Computed values

compound & space group & system & theory & remark & result \\
\hline
SnSi5C6 & P-4m2 & - & GGA-PBEsol & doubtful & mh* (harmonic average over directions) 0.571 m0 \\
Ba2AlGe3 & Pmm2 & - & r²SCAN & - & electron occupation of the 5p subshell per barium atom 6.0; occupied Ba 5p band centre relative to EF -13.84 eV; electron occupation of the 3p subshell per aluminum atom 2.4; occupied Al 3p band centre relative to EF -3.27 eV; electron occupation of the 4s subshell per germanium atom 1.4; occupied Ge 4s band centre relative to EF -8.88 eV \\
Sc3TeSe & P21/m & (010) surface, 3.9 Å thin film & LDA & - & density of states N(E) averaged over approximately EF ± 0.2 eV 1.226 states/eV per atom \\
UCu2Si2 & P4/nmm & biaxially strained by +3% in the (100) plane & GGA-PBEsol & - & lattice parameter c 9.809 Å; D_calc 8.952 g/cm³; mean nearest-neighbor separation 2.474 Å; minimum first-shell distance around U 3.035 Å; longest U–neighbour distance in the first coordination sphere 3.255 Å; lattice strain Δd/d0 of the (100) planes -3.076 % \\
1L antimonene in contact with Zr(10-10) & - & - & r2SCAN+rVV10 & the sheet didn't stay whole & unrelaxed interfacial cleavage energy 5.25 J/m^2; interlayer distance 1.24 Å; work function Φ of the contact 3.70 eV; vacuum level (VL) shift due to the added sheet 0.809 eV \\
WIr2Al8 & Immm & (001) surface, 16.5 Å thin film & TM & - & density of states N(E) averaged over approximately EF ± 0.2 eV 0.361 states/eV per atom \\
Hf3Au4Sn4 & Cm & (010) surface & r²SCAN & - & surface energy γ 1.38 J/m^2 \\
Cd2(SO4)(OH)2 & C2/c & hole transport & r2SCAN + spin-orbit coupling & - & maximum PF/τ at 300 K 11 ×10¹⁰ W/(m K² s); maximum PF/τ at 600 K 20 ×10¹⁰ W/(m K² s); maximum PF/τ at 900 K 24 ×10¹⁰ W/(m K² s) \\